DFT results

[PBE] AlY (Cmcm): unit-cell volume (Z = 4) = 198.2 Å³, volume per atom = 24.77 Å³
[PBE] TiV2Au5 (Ibam): unit-cell volume (Z = 4) = 540.2 Å³
[r²SCAN] Fe4Li8O11 (P1): unit-cell volume (23 atoms) = 208.8 Å³, volume per atom = 9.080 Å³
[vdW-DF3-opt1] I-Cu2WS4 (I-42m): unit-cell volume (14 atoms) = 286.1 Å³
[PBE+SOC] wurtzite CdSe (P63mc): unit-cell volume = 118.9 Å³, number of formula units Z = 2
[LDA] ZrNbCGa (P-3m1): unit-cell volume = 121.0 Å³, number of formula units Z = 2
[PBEsol] CuBa2O2IBr (I4mm) (remark: doubtful: it relaxed to a cell whose proportions differ from the given one's by over 8%): unit-cell volume = 322.3 Å³, number of formula units Z = 2, volume per atom = 23.02 Å³
[PBEsol] monoclinic hafnia: unit-cell volume (Z = 4) = 137.0 Å³, volume per atom = 11.42 Å³
[r2SCAN+D4] LaRbO2 (P63/mmc): unit-cell volume (Z = 2) = 156.8 Å³, volume per atom = 19.60 Å³
[PBE] Al2NbCs3C3 (P-62m): unit-cell volume = 205.5 Å³, number of atoms in the cell = 9
[r²SCAN] SrCa2O6 (C2/c): unit-cell volume (36 atoms) = 483.8 Å³
[PET-OMAD-S (machine-learned potential)] ZnCsAs (P4/nmm): unit-cell volume (6 atoms) = 164.1 Å³
[r²SCAN] SnPdAgS4 (Imma): unit-cell volume = 583.0 Å³, number of formula units Z = 4
[HSE06] Ti3Ir (Immm): unit-cell volume = 123.8 Å³, number of atoms in the cell = 8, volume per atom = 15.47 Å³
[PBEsol] C4H7BrINS2 (Cc): unit-cell volume (64 atoms) = 922.9 Å³
[HSE06] Au2Ge (Fm-3m): unit-cell volume (Z = 4) = 234.1 Å³
[r²SCAN] CoCl2·2H2O (I-4m2): unit-cell volume = 208.3 Å³, number of atoms in the cell = 18
[r2SCAN+U] OsTi2Sr2KO9 (P-3m1): unit-cell volume = 180.2 Å³, number of atoms in the cell = 15
[r²SCAN] HfNiAs2 (Pnma): unit-cell volume = 265.6 Å³, number of formula units Z = 4, volume per atom = 16.60 Å³
[MACE-MPA-0 (machine-learned potential)] Co3Cr (Pmmn): unit-cell volume = 85.25 Å³, number of atoms in the cell = 8
[r2SCAN+rVV10] InBS3 (P21/c): unit-cell volume (Z = 4) = 425.0 Å³, volume per atom = 21.25 Å³
[r²SCAN] Hg3Cd2ZnTe6 (P1): unit-cell volume = 410.4 Å³, number of atoms in the cell = 12
[r²SCAN] K2SeBr2F4 (I4/mmm): unit-cell volume = 390.8 Å³, number of formula units Z = 2
[HSE06] CdBeGe2P4 (I-4): unit-cell volume (16 atoms) = 317.8 Å³, volume per atom = 19.86 Å³
[PET-OMAD-S (machine-learned potential)] Al4Mo3 (I4/mmm): unit-cell volume (Z = 2) = 209.9 Å³
[LDA] Te (Pm-3m): unit-cell volume (1 atom) = 31.27 Å³
[r2SCAN+U] IrTi3Sc2O12 (P312): unit-cell volume (18 atoms) = 200.9 Å³, volume per atom = 11.16 Å³
[r²SCAN] Ag5Sr (P6/mmm): unit-cell volume = 129.8 Å³, number of formula units Z = 1
[PBEsol] hcp Cu (P63/mmc): unit-cell volume = 22.51 Å³, number of atoms in the cell = 2
[HSE06+D3] WMoHfO8 (P3m1): unit-cell volume (11 atoms) = 181.3 Å³
[r2SCAN+SOC] Cd4Mg2S5Se (Pmm2): unit-cell volume (Z = 1) = 239.4 Å³, volume per atom = 19.95 Å³
[r²SCAN] Zn3Sr3BaF14 (P31m): unit-cell volume = 292.6 Å³, number of atoms in the cell = 21